NaOsBr$_5$ (sodium osmium bromide) (No. 15) was studied in r²SCAN+rVV10, where its hole mass along an axis tilted 7° from [10$\bar{1}$] equals 1.6 m_0, its [101] hole mass equals 3.5 m_0 and its b-axis hole effective mass equals 4.7 m_0.